Calculated properties

Ba2CuAgAu6 [C2/m] / r²SCAN / Ba-5d N(EF) per eV per Ba atom: 0.41 / Cu-3d N(EF) per eV per Cu atom: 0.095 / Ag-4d N(EF) per eV per Ag atom: 0.038 / Au-5d N(EF) per eV per Au atom: 0.060
Ti2Fe2Ir2InGa [P-4m2] / r²SCAN / Ga-4p N(EF) per eV per Ga atom: 0.16
CrRu2Zn [P4/mmm] / r²SCAN / Cr-3d N(EF) per eV per Cr atom: 1.40 / Ru-4d N(EF) per eV per Ru atom: 0.73 / Zn-3d N(EF) per eV per Zn atom: 0.025
YbPtSi [Pnma] / r²SCAN / Yb-5d N(EF) per eV per Yb atom: 0.42 / Yb-4f N(EF) per eV per Yb atom: 1.45 / Pt-5d N(EF) per eV per Pt atom: 0.27 / Si-3p N(EF) per eV per Si atom: 0.51
LaVON [P4/nmm] / r²SCAN / La-5d N(EF) per eV per La atom: 0.082 / La-4f N(EF) per eV per La atom: 0.040 / V-3d N(EF) per eV per V atom: 1.24 / O-2p N(EF) per eV per O atom: 0.009 / N-2p N(EF) per eV per N atom: 0.063
SrLa5In3 [P-62m] / r²SCAN / Sr-4d N(EF) per eV per Sr atom: 0.14 / La-5d N(EF) per eV per La atom: 0.48 / La-4f N(EF) per eV per La atom: 0.053 / In-5s N(EF) per eV per In atom: 0.010 / In-5p N(EF) per eV per In atom: 0.27
HfTa3B4 [Pmm2] / r²SCAN / Hf-5d N(EF) per eV per Hf atom: 0.28 / Ta-5d N(EF) per eV per Ta atom: 0.37 / B-2p N(EF) per eV per B atom: 0.045
RbCuPuTe2Se [P21/m] / r²SCAN+rVV10 / Cu-3d N(EF) per eV per Cu atom: 0.21 / Pu-6d N(EF) per eV per Pu atom: 0.072 / Pu-5f N(EF) per eV per Pu atom: 1.50 / Te-5s N(EF) per eV per Te atom: 0.004 / Te-5p N(EF) per eV per Te atom: 0.26 / Se-4p N(EF) per eV per Se atom: 0.053